Computed values

Sr8ON4 (space group F-43m); r2SCAN+rVV10; cell volume V (52 atoms) 1295 Å³; volume per atom 24.90 Å³
Pd25Ge9 (space group P-3, trigonal); DFT (r2SCAN); cell volume V (34 atoms) 505.6 Å³
MgAl3SiAs5 (space group C222_1, orthorhombic); DFT (r2SCAN); cell volume V (Z = 4) 922.4 Å³
Ti4C2O (space group C2/m, monoclinic); DFT (r2SCAN); cell volume V 158.5 Å³; number of formula units Z 2
SrNi2Zn3 (space group P6/mmm, hexagonal); DFT (PBEsol); cell volume V (Z = 1) 96.29 Å³
scheelite-type lithium gadolinium fluoride; r2SCAN+rVV10; cell volume V (24 atoms) 293.0 Å³; volume per atom 12.21 Å³
scandium oxyhydroxide (ScO(OH)) (space group Cmc2_1, orthorhombic); r2SCAN+rVV10; cell volume V 167.8 Å³; number of atoms in the cell 16
Au3Zn (space group P4/mmm, tetragonal); r2SCAN+SOC; cell volume V (Z = 1) 65.73 Å³
Ca3Au2In (space group P4/mmm, tetragonal); DFT (r2SCAN); cell volume V (Z = 1) 150.3 Å³
BaIrGeO6 (space group P312); rev-vdW-DF2 (remark: not the ground state; doubtful); cell volume V 133.0 Å³; number of formula units Z 1
Au5Ag (space group P-6m2, hexagonal); DFT (r2SCAN); cell volume V 104.9 Å³; number of atoms in the cell 6; volume per atom 17.49 Å³
Ba4AuAsS3 (space group P6_3/mmc, hexagonal); DFT (r2SCAN); cell volume V (18 atoms) 563.6 Å³
Pd5AgSi (space group P4/mmm); r2SCAN+rVV10; cell volume V 106.3 Å³; number of atoms in the cell 7; volume per atom 15.19 Å³
KCuZrSe3 (space group Cmcm, orthorhombic); r2SCAN+rVV10; cell volume V 568.6 Å³; number of formula units Z 4
dicalcium nitride (Ca2N) (space group Fd-3m, cubic); r2SCAN+rVV10; cell volume V (Z = 16) 1094 Å³
rutile WO2 (space group P42/mnm); DFT (PBE); cell volume V 67.59 Å³; number of atoms in the cell 6
CuIn5Se8 (space group F-43m, cubic); PET-OMAD-S (machine-learned potential); cell volume V 1402 Å³; number of atoms in the cell 56
Hf3AlC (space group Cmcm, orthorhombic); PET-MAD-S 1.6 (machine-learned potential); cell volume V (Z = 4) 344.7 Å³
RbK2AgO2 (space group I4/mmm, tetragonal); DFT (r2SCAN); cell volume V 276.8 Å³; number of atoms in the cell 12
Ba3Sr2CaPd3Ag3 (space group C2, monoclinic); DFT (PBEsol); cell volume V 697.4 Å³; number of formula units Z 2
KSi3As3 (space group Pmn2_1, orthorhombic); r2SCAN+rVV10; cell volume V 354.3 Å³; number of atoms in the cell 14; volume per atom 25.31 Å³
BaCaZnP2 (space group Cmc2_1, orthorhombic); PET-OMat-S (machine-learned potential); cell volume V (20 atoms) 506.3 Å³
H2Sb2HfO6 (space group P-3m1, trigonal); CHGNet 0.3.0+D3(BJ) (machine-learned potential) (remark: doubtful: it relaxed to a cell whose proportions differ from the given one's by over 8%); cell volume V (Z = 1) 153.1 Å³; volume per atom 13.92 Å³
Heusler Ni2ZnGe; RPBE; cell volume V (16 atoms) 202.1 Å³